CsVI3 (cesium vanadium iodide) (P63/mmc) by r²SCAN+U+rVV10 → effective mass of electrons 3.50 m0
Rb2UCl5 (rubidium uranium chloride) (Pnma) by r²SCAN+U → uranium site moment 2.73 Bohr magnetons
In2Ca6NF (Fm-3m) by r²SCAN → real permittivity ε′ at 633 nm 6.5, imaginary part of the relative permittivity at 633 nm 6.4
CdBeSe2 (cadmium beryllium selenide) (I-42d), T = 300 K by r²SCAN → lattice thermal conductivity along the a axis 7.6 W/(m·K), b-direction phonon thermal conductivity kph 7.6 W/(m·K), κL along c 6.3 W/(m·K)